formula, symmetry, functional, result
ZnAl2Se4, P-42c, r2SCAN meta-GGA, cell volume V (14 atoms) 393.5 Å³
RbReO4, I41/a, GGA-PBE, cell volume V (Z = 4) 488.2 Å³